Computed values

D022 TaPd3 / r2SCAN+D3 / net magnetic moment: 0.00 μB per formula unit
AgNb2O6 (Pbcn) / DFT (r2SCAN) / net magnetic moment: 0.00 μB per formula unit
chalcopyrite AgAlSe2 (I-42d) / HSE06+D3 / net magnetic moment: 0.00 μB per formula unit
Pt7Ni (#225) / HSEsol (remark: doubtful: the run may have ended in a false, metastable or unconverged electronic or spin state; other calculations of this phase find no net moment) / net magnetic moment: 4.12 μB per formula unit
SrNbN2 (#59) / DFT (r2SCAN) / net magnetic moment: 0.00 μB per formula unit
Mg2CrWO6 (#14) / r2SCAN+U / net magnetic moment: 4.0 μB per formula unit
Pt2Co3 (P-3m1) / DFT (PBEsol) (remark: another spin order may be lower) / net magnetic moment: 6.46 μB per formula unit
LiNi4Zn8 (#139) / DFT (r2SCAN) / net magnetic moment: 0.00 μB per formula unit
TaVBr6 (#162) / r2SCAN+rVV10 / net magnetic moment: 0.00 μB per formula unit
CeNiBN (P4/nmm) / DFT (PBE) / net magnetic moment: 0.00 μB per formula unit
Na2Ta2O5 (#131) / DFT (r2SCAN) / net magnetic moment: 0.00 μB per formula unit
Fe6Co (#166) / DFT (r2SCAN) / net magnetic moment: 17.52 μB per formula unit
Ru2Co2Ag (I4mm) / DFT (PBEsol) (remark: doubtful; another spin order may be lower) / net magnetic moment: 1.11 μB per formula unit
ThAlSi2 (P-3m1) / DFT (r2SCAN) / net magnetic moment: 0.00 μB per formula unit
RbCrF3 (#12) / DFT (PBEsol) (remark: another spin order may be lower) / net magnetic moment: 4.0 μB per formula unit
Mg2ZnAsP (#10) / DFT (r2SCAN) / net magnetic moment: 0.00 μB per formula unit
SrPb3V2O8 (Amm2) / hybrid DFT (HSE06) (remark: another spin order may be lower) / net magnetic moment: 2.00 μB per formula unit
In2MoO6 (#136) / DFT (r2SCAN) / net magnetic moment: 0.00 μB per formula unit
gamma-MoNi3 / r2SCAN+rVV10 / net magnetic moment: 0.00 μB per formula unit
B2 TiNi (Pm-3m) / DFT (PBE) / net magnetic moment: 0.00 μB per formula unit
Ag3SbO4 (#91) / DFT (r2SCAN) / net magnetic moment: 0.00 μB per formula unit
K4ZnMnV4O14 (#81) / r2SCAN+U (remark: the magnetic order is undecided) / net magnetic moment: 5.00 μB per formula unit
LaMnCoGe2 (P4/nmm) / DFT (r2SCAN) / net magnetic moment: 0.00 μB per formula unit
CaFeCO2 (#123) / DFT (PBE) (remark: another spin order may be lower) / net magnetic moment: 1.71 μB per formula unit
Li5Ti4Ni5Al6 (#119) / DFT (PBE) / net magnetic moment: 0.00 μB per formula unit
Ir7Ni (#225) / DFT (r2SCAN) / net magnetic moment: 2.58 μB per formula unit
LiCu3Be2 (#123) / DFT (r2SCAN) / net magnetic moment: 0.00 μB per formula unit
HfInBiSe (#3) / r2SCAN+rVV10 / net magnetic moment: 0.00 μB per formula unit
Rb3CeF6 (Fm-3m) / DFT (r2SCAN) / net magnetic moment: 1.0 μB per formula unit
Ni4SnSiO8 (#216) / PBEsol+U (remark: another spin order may be lower) / net magnetic moment: 8.00 μB per formula unit
V3O7 (#11) / r2SCAN+U+rVV10 (remark: the magnetic order is undecided) / net magnetic moment: 1.0 μB per formula unit
YMoO4 (#15) / DFT (PBEsol) (remark: other calculations of this phase find no net moment) / net magnetic moment: 0.97 μB per formula unit